Simulation summary

Task: estimate the r2SCAN result for CaPd5Sb2 (space group Immm).
Answer: density of states at the Fermi level with spin-orbit coupling 0.60 per eV per atom